Calculated properties

[BEEF-vdW] NbNi4Al5 in P4/mmm: volume of the unit cell = 130.7 Å³, number of formula units Z = 1
[DFT-r2SCAN] Hf6Cd4Tl2N3 in C2/m: volume of the unit cell (Z = 2) = 536.4 Å³, volume per atom = 17.88 Å³